First-principles data

B4C (space group Cm, No. 8), single point on the r2SCAN geometry
functional: AFQMC, under hydrostatic pressure
remark: in a supercell of 15 atoms, carried to the infinite crystal by the RPA
bulk modulus B: 241 GPa
measured: B4C (R-3m): bulk modulus = 253.7 GPa (298 K)

ScMg9N2 (space group R3m, No. 160)
functional: r²SCAN
bulk modulus B: 56 GPa

Ca2PtCu2 (space group Immm)
functional: r²SCAN
bulk modulus B: 71 GPa

K7SrLu2B15O30 (space group R32, No. 155)
functional: r²SCAN
bulk modulus B: 53 GPa